DFT (r2SCAN) predicts that Y2Rh5InGa2 (P4/mbm) has an E_form of -0.84 eV/atom.
DFT (r2SCAN) gives La2Pt3Al4Si (P-4m2, tetragonal) a Bader volume averaged over La sites of 21.3 Å^3, a Bader volume averaged over Pt sites of 32.6 Å^3, a Bader volume averaged over Al sites of 7.7 Å^3 and a Bader volume averaged over Si sites of 23.9 Å^3.
DFT (r2SCAN) predicts that Cs2KNa2ReO6 (C2/m, monoclinic) has a principal EFG component Vzz at the Cs site of 17.4 ×10²¹ V/m², an asymmetry parameter η of the Cs EFG tensor of 0.37, an absolute value of eQV_zz/h at the cesium nucleus of 1.45 MHz, a maximum cesium nuclear quadrupole resonance (NQR) frequency of 0.306 MHz, a principal EFG component Vzz at the K site of -5.43 ×10²¹ V/m² and an asymmetry parameter η of the K EFG tensor of 0.29.
DFT (r2SCAN) predicts that the 119Sn Mössbauer spectrum of Mn4AlSnC2 (P-6m2) has an isomeric shift of Sn referred to CaSnO3 or SnO2 of 2.12 mm/s, a quadrupole splitting ΔEQ of Sn of 1.23 mm/s, a principal EFG component Vzz at the Sn site of -14.9 ×10²¹ V/m² and an asymmetry parameter η of the Sn EFG tensor of 0.00.
isotropic Eliashberg theory in r2SCAN predicts that Ti3C2Se (P-3m1, trigonal) has a superconducting critical temperature Tc (isotropic Migdal–Eliashberg, r2SCAN) of 0.0 K.
r2SCAN+rVV10 predicts that NaAlBr4 (Pnma) has a VB1–VB2 splitting of 0.00 eV.
hybrid DFT (HSE06) predicts that ordered In0.25Ga0.25Al0.5P0.75As0.25 (Cm, monoclinic) has a calculated Eg (direct) of 2.321 eV.
DFT (r2SCAN) gives ScNiRu2C (P4/mmm, tetragonal) a Sc 3d partial density of states at the Fermi level per eV per Sc atom of 0.034, a Ni 3d partial density of states at the Fermi level per eV per Ni atom of 0.29, a Ru 4d partial density of states at the Fermi level per eV per Ru atom of 0.40 and a C 2p partial density of states at the Fermi level per eV per C atom of 0.065.
r2SCAN+rVV10 gives C17H16OS (P-1) an elastic modulus c45 of -0.9 GPa, an elastic modulus c46 of -1.0 GPa and an elastic modulus c56 of 2.5 GPa.
In the lab, GeSb2Te4 (phase not stated) shows a formation enthalpy of -92 kJ/mol. In the lab, GeSb2Te4 (stable, layered, R-3m) shows a density of 6.467 g/cm³ (calculated from lattice parameters). r2SCAN+rVV10 predicts that GeSb2Te4 (R3m, rhombohedral) has an energy above the convex hull of 17 meV/atom, a cohesive energy (E_coh) of 2.91 eV/atom, a mass per unit volume of 6.23 g/cm3 and a ΔEf with SOC of -0.088 eV/atom.
DFT (r2SCAN) predicts that Zr6CN5 (P4/mmm, tetragonal) has a basal-plane resistivity due to electron-phonon scattering at 300 K of 15.12 μΩ-cm, a phonon-limited resistivity along the c axis at 300 K of 26.68 μΩ-cm, an EPC constant λ of 0.651 and an electronic mean free path at T = 300 K of 6.092 nm.
TASK predicts that AgSc4AlSe8 (P-42m, tetragonal) has a calculated VBM–CBM gap of 2.47 eV.
r2SCAN+U+rVV10 shifted to the HSE06 gap gives RbMgVI6 (C2, monoclinic) a RI at 589 nm (vibration direction 6° from a) of 2.05, a refractive index at 589 nm nearly normal to the ab plane of 2.13 and a b-axis refractive index at 589 nm of 2.38.
DFT (LDA) predicts that CaCu2SiTe4 (I-42m, tetragonal) has a me* of 0.56 mₑ.
r2SCAN with HSE06 band edges predicts that a Co atom occupying a Ti lattice site (Co(Ti)) in Ca2Ti3O8 (C2/m, monoclinic) (under growth conditions most conducive to the defect, on the 2a site at (0, 0, 0)) (remark: further charges may be stable) has a formation energy in the 0 charge state with the Fermi level at the valence band maximum of 0.96 eV, a formation energy in the -1 charge state with the Fermi level at the valence band maximum of 3.08 eV and a formation energy in the -2 charge state with the Fermi level at the valence band maximum of 6.50 eV.
DFT-PBEsol predicts that AgInGeSe4 (I-4) (+0.5% uniaxial strain along [001]) has a lowest optical phonon frequency at Γ (imaginary shown as negative) of 48.55 cm^-1.
DFT (r2SCAN) gives kyanite (Al2SiO5) (P-1) (at 600 K) a phonon frequency below which 50% of the heat is carried for a grain size of 100 nm of 143 cm^-1 and a phonon frequency below which 90% of the heat is carried for a grain size of 100 nm of 340 cm^-1.
DFT (r2SCAN) predicts that Au2F5 (C2/c, monoclinic) has a valence band DOS mass of 3.0 mₑ, a 300 K effective density of valence-band states NV of 1.3e+20 per cm³ and an energy offset ΔE to the next same-spin valence band of 0.11 eV.
r2SCAN with HSE06 band edges predicts that crystalline NbTi/a-HfO2 (remark: a learned potential made the glass; doubtful) has a ΦBp of 4.291 eV.
GFN1-xTB (tight binding) gives Al3Ga3P2As4 (P3m1, trigonal) a Voigt–Reuss–Hill shear modulus of 32.33 GPa, a modulus of elasticity (Hill average) of 82.46 GPa, an elastic constant C11 of 109.8 GPa, an elastic constant C12 of 43.45 GPa, an elastic constant C13 of 29.23 GPa and an elastic constant C33 of 126.7 GPa.
HSE06 + spin-orbit coupling predicts that electrons in InGeTe3 (R-3) has a thermopower S with 1e+18 carriers/cm³ at 600 K of -587 μV/K, a thermopower S with 1e+19 carriers/cm³ at 600 K of -392 μV/K, a thermopower S with 1e+20 carriers/cm³ at 600 K of -212 μV/K and a thermopower S with 1e+21 carriers/cm³ at 600 K of -65 μV/K.
hybrid DFT (HSE06) gives the (010) surface plane of C8H9CoNO6 (P-1, triclinic) (top layer H, then H, O and H, from the bulk band edges) a surface electron affinity of 2.11 eV.
DFT (r2SCAN) predicts that BaPrTcN4 (P21/m, monoclinic) has a minimum Tc–N interatomic distance of 1.78 Å, a minimum Pr–N interatomic distance of 2.47 Å and a minimum Ba–N interatomic distance of 2.83 Å.
r2SCAN+rVV10 gives C8H4ClN2OTl (P21/c, monoclinic) an electron effective mass along the a axis of 3.7 mₑ and an electron effective mass along b of 10 mₑ.
a dielectric-dependent hybrid + spin-orbit coupling gives a β-(AlxGa1−x)2O3 (x = 0.625)/β-Ga2O3 heterostructure (substrate: β-Ga2O3(010)) a conduction band offset (second layer relative to the first layer) of -1.270 eV, a calculated bandgap of the first layer of 6.367 eV and a calculated bandgap of the second layer of 5.041 eV.
DFT (r2SCAN) predicts that ordered Hf0.5Ti1.5Rh3 (P21/m, monoclinic) has a principal EFG component Vzz at the Hf site of -5.60 ×10²¹ V/m², an asymmetry parameter η of the Hf EFG tensor of 0.01, an absolute value of eQV_zz/h at the hafnium nucleus of 456 MHz and a maximum hafnium nuclear quadrupole resonance (NQR) frequency of 97.8 MHz.
r2SCAN+rVV10 shifted to the HSE06 gap predicts that InRhBr6 (C2) has a static index of refraction (electronic only) of 2.19, an optical dielectric constant of 4.79, a real refractive index (589 nm) of 2.31, a double refraction at long wavelengths of 0.071, a birefringence Δn at 589 nm of 0.090 and an Abbe number of 11.
r2SCAN+U+rVV10 gives Rb2WSCl5 (I4mm) a minimum W–S interatomic distance of 2.15 Å, a minimum W–Cl interatomic distance of 2.41 Å and a minimum Rb–Cl interatomic distance of 3.47 Å.
rVV10 gives AlAsGeSe (P3m1, trigonal) an elastic constant C13 of 16.40 GPa, an elastic constant C33 of 31.62 GPa, an elastic constant C44 of 10.80 GPa and a νH of 0.255.
vdW-DF-C09 gives Li substituting for In in In (I4/mmm) (1 in 32) a D(E) averaged from about 0.4 eV below to about 0.4 eV above EF of 0.421 states/eV per atom.
DFT (r2SCAN) predicts that TaPd2Au (I4/mmm, tetragonal) has a volume of 15.8 Å³/atom.
TASK gives an In atom occupying a Ga lattice site (In(Ga)) (4-fold site) in Ga4AlN3P2 (C2, monoclinic) (1 of 12 replaced) a calculated largest spacing between adjacent energy levels near the Fermi level of 2.294 eV and a calculated energy of the lowest unoccupied state relative to the highest occupied state of 2.294 eV.